* AlMnNiTi (F-43m), 300 K: r²SCAN third- to second-order force ratio F3/F2 in percent at classical thermal displacements 10, percentage of the inverse lifetime of heat-carrying phonons due to four-phonon collisions 5, off-diagonal contribution to lattice thermal conductivity in percent 0.00